Computed values

Hf3C2N (space group No. 12) by r²SCAN → unit cell volume (Z = 4) 292.8 Å³